DFT results

## Hg1 Li2 Sn1 Te4 (#121)
strained cells' levels (r2SCAN, without spin-orbit coupling) results
electron DP constant: 2.4 eV